{"formula": "rocksalt barium telluride", "sg": "Fm-3m, No. 225", "xc": "DFT (LDA)", "volume of the conventional unit cell [Å³]": 325.0, "number of formula units Z": 4}
{"formula": "orthorhombic Cd3STe2", "sg": "Cmc21, No. 36", "xc": "DFT-PBEsol", "unit cell volume [Å³]": 735.6, "number of atoms in the cell": 24}
{"formula": "Tl4PbTe3", "sg": "I4/mcm", "xc": "r2SCAN+rVV10", "unit cell volume (32 atoms) [Å³]": 1038}
{"formula": "Ga2Al2AsP3", "sg": "Fmm2", "xc": "GFN1-xTB (tight binding)", "volume of the unit cell [Å³]": 704.5, "number of atoms in the cell": 32, "volume per atom [Å³]": 22.02}
{"formula": "RbKZn2Sb2", "sg": "P-3m1", "xc": "PET-OMat-S (machine-learned potential)", "volume of the unit cell (6 atoms) [Å³]": 201.5}
{"formula": "LiZnGaSi3S3", "sg": "Pmc21", "xc": "r2SCAN+rVV10", "volume of the conventional unit cell [Å³]": 1427, "number of atoms in the cell": 72}
{"formula": "MnBe2B2", "sg": "I4/mmm", "xc": "DFT (r2SCAN)", "cell volume V [Å³]": 78.60, "number of formula units Z": 2, "volume per atom [Å³]": 7.860}
{"formula": "LaFeCoAsN", "sg": "Cmc21", "xc": "MACE-MPA-0 (machine-learned potential)", "conventional cell volume (Z = 4) [Å³]": 284.3}
{"formula": "rhombohedral K3Y5Bi4Se2", "sg": "R-3m, No. 166", "xc": "r2SCAN+rVV10", "cell volume V (hexagonal axes, 42 atoms) [Å³]": 1512}
{"formula": "monoclinic Ba3Zn2Sb4", "sg": "C2/m, No. 12", "xc": "MACE-MPA-0 (machine-learned potential)", "unit cell volume (Z = 2) [Å³]": 617.0}
{"formula": "tetragonal ThCoAsN", "sg": "P4/nmm, No. 129", "xc": "DFT (r2SCAN)", "conventional cell volume (8 atoms) [Å³]": 136.6}
{"formula": "monoclinic ordered ZnS0.6Se0.4", "sg": "Cm, No. 8", "xc": "DFT-PBE", "unit cell volume (20 atoms) [Å³]": 429.2, "volume per atom [Å³]": 21.46}
{"formula": "trigonal CsRbHfF6", "sg": "P3m1, No. 156", "xc": "vdW-DF-C09", "unit cell volume (9 atoms) [Å³]": 154.9}
{"formula": "tetragonal lead titanate (PbTiO3)", "sg": "P4mm, No. 99", "xc": "DFT-PBEsol", "conventional cell volume (5 atoms) [Å³]": 62.63, "volume per atom [Å³]": 12.53}
{"formula": "trigonal TiSi2O6", "sg": "P-31m, No. 162", "xc": "DFT (LDA)", "unit-cell volume [Å³]": 76.31, "number of atoms in the cell": 9, "volume per atom [Å³]": 8.478}
{"formula": "orthorhombic Mg3Hg12RuS16", "sg": "Fmm2, No. 42", "xc": "r2SCAN+rVV10", "conventional cell volume [Å³]": 3122, "number of formula units Z": 4}